Simulation summary

According to r²SCAN, the (0001) face of lanthanum mercury phosphide (LaHg₃P₃) [P6₃/mmc] has an E_surf of 0.44 J/m^2.

At the r²SCAN level, the (100) face of Nb-Ir-Al compound Nb₆IrAl [Pm3̄] shows an E_surf of 2.49 J/m^2.

According to r²SCAN, the (001) face of tungsten nickel boride (W₃NiB₃) [Cmcm] (terminated by a half-occupied layer of Ni over WB) has an E_surf of 3.48 J/m^2.

At the r²SCAN level, a Ga₂MgGeSb₄(100) slab [I4̄] shows an E_surf of 0.51 J/m^2.